formula  space group  system  method  result  experimental value
MnSnTe$_{2}$  R$\bar{3}$m  -  r2SCAN+rVV10  constant-volume heat capacity at 50 K 58.4 J/(mol K); constant-volume heat capacity at 100 K 85.6 J/(mol K); constant-volume heat capacity at 200 K 96.0 J/(mol K); constant-volume heat capacity at 298 K 98.0 J/(mol K); constant-volume heat capacity at 600 K 99.2 J/(mol K); constant-volume heat capacity at 1000 K 99.6 J/(mol K)  -
GaAlSb2  P2/m  -  PET-OMAD-S (machine-learned potential)  minimum optical phonon frequency ω$_{min}$ at the Γ point (imaginary modes negative) 37.69 cm⁻¹; mean linear thermal expansivity at 300 K 4.247 ppm/K; thermodynamic Grüneisen parameter γ$_{th}$ at 300 K 0.450; C$_{p}$ at 300 K 93.72 J/(mol K); S_298.15 146.96 J/(mol K)  -
La6NiZn5  Immm  -  r²SCAN  E$_{hull}$ 20 meV/atom; cohesive energy per atom 3.27 eV atom⁻¹; density of states at the Fermi level 0.69 per eV per atom; γ$_{band}$ 19.6 mJ/(mol K²); density ρ 6.59 g/cm3  -
NaTl$_{2}$BiF$_{6}$  C2/c  element: F  r2SCAN, harmonic, at constant volume  constant-volume heat capacity at 298 K (r2SCAN, harmonic approximation) 232 J/(mol K)  -
CrMnRu  Imma  -  r²SCAN  E$_{hull}$ 307 meV/atom; cohesive energy per atom 4.13 eV atom⁻¹; density of states at the Fermi level 0.91 per eV per atom; γ$_{band}$ 6.42 mJ/(mol K²); density ρ 9.43 g/cm3  -
TaCo$_{2}$Al  Fm$\bar{3}$m  -  PBEsol+DMFT  Sommerfeld coefficient γ 20.092 mJ/(mol K²)  -
niobium tin carbide MAX phase  P6$_{3}$/mmc  -  PBEsol + SOC  superconducting gap parameter Δ 0.067 meV; London length λ$_{L}$ 43 nm; ξ 1500 nm; phonon-enhanced Sommerfeld coefficient 5.6 mJ/(K² mol of formula units); density of states at the Fermi level for both spins 0.42 per eV per atom; intraband plasma frequency Ω$_{p}$ 5.5 eV  Sommerfeld coefficient 5.72 mJ/(mol K²) (MAX phase, low-temperature heat capacity)
Si$_{2}$SeS$_{3}$  C2  -  r²SCAN  mean linear thermal expansivity at 300 K 9.345 ppm/K; thermodynamic Grüneisen parameter γ$_{th}$ at 300 K 0.516; C$_{p}$ at 300 K 125.10 J/(mol K); S_298.15 150.66 J/(mol K)  -
Hf$_{5}$O$_{2}$N$_{5}$  Cm  -  r²SCAN  E$_{hull}$ 79 meV/atom; cohesive energy per atom 7.42 eV atom⁻¹; density of states at the Fermi level 0.08 per eV per atom; γ$_{band}$ 2.4 mJ/(mol K²); density ρ 11.87 g/cm3; DFT+SOC formation energy -2.297 eV atom⁻¹  -
Ca2Mg5P3N2  I4/mmm  -  r²SCAN  E$_{hull}$ 98 meV/atom; cohesive energy per atom 3.70 eV atom⁻¹; density of states at the Fermi level 0.34 per eV per atom; γ$_{band}$ 9.7 mJ/(mol K²); density ρ 2.67 g/cm3  -
Ta3VMn2  P4/mmm  -  r²SCAN  E$_{hull}$ 52 meV/atom; cohesive energy per atom 5.92 eV atom⁻¹; density of states at the Fermi level 0.52 per eV per atom; γ$_{band}$ 7.32 mJ/(mol K²); density ρ 13.29 g/cm3; DFT+SOC formation energy -0.099 eV atom⁻¹  -
La3SbO7  Cmcm  -  r²SCAN  phonon entropy at 50 K 21 J/(mol K); phonon entropy at 100 K 70 J/(mol K); phonon entropy at 200 K 172 J/(mol K); phonon entropy at 298 K 254 J/(mol K); phonon entropy at 600 K 426 J/(mol K); phonon entropy at 1000 K 561 J/(mol K)  -
magnesium hydrogen sulfate (Mg(HSO4)2)  P2$_{1}$/c  -  r²SCAN  constant-volume heat capacity at 50 K 34 J/(mol K); constant-volume heat capacity at 100 K 79 J/(mol K); constant-volume heat capacity at 200 K 142 J/(mol K); constant-volume heat capacity at 298 K 185 J/(mol K); constant-volume heat capacity at 600 K 255 J/(mol K); constant-volume heat capacity at 1000 K 289 J/(mol K)  -
Zr$_{2}$GaP  P2$_{1}$/m  -  r²SCAN  E$_{hull}$ 97 meV/atom; cohesive energy per atom 5.45 eV atom⁻¹; density of states at the Fermi level 0.29 per eV per atom; γ$_{band}$ 2.76 mJ/(mol K²); density ρ 6.62 g/cm3  -
NbAu$_{8}$Al$_{2}$  C2/m  -  r²SCAN  E$_{hull}$ 93 meV/atom; cohesive energy per atom 3.86 eV atom⁻¹; density of states at the Fermi level 0.40 per eV per atom; γ$_{band}$ 10.4 mJ/(mol K²); density ρ 15.18 g/cm3; DFT+SOC formation energy -0.155 eV atom⁻¹  -
Bi$_{2}$TiO$_{5}$  Cmc2$_{1}$  -  harmonic phonons in HSE06 (as a correction to r2SCAN's)  lattice heat capacity at 298 K from HSE06 harmonic phonons 160.0 J/(mol K); high-to-low edge ratio of the lowest-lying vibrational band gap with the HSE06 hybrid functional (1 for a gapless spectrum) 1.12; highest zone-centre mode wavenumber from HSE06 neglecting LO/TO splitting 907 cm⁻¹; HSE06 most negative phonon frequency (0 if no imaginary modes) 0 cm⁻¹; HSE06 frequency of the softest zone-centre optic mode (negative when imaginary) 52 cm⁻¹; average vibrational frequency calculated with the HSE06 hybrid functional 310 cm⁻¹  -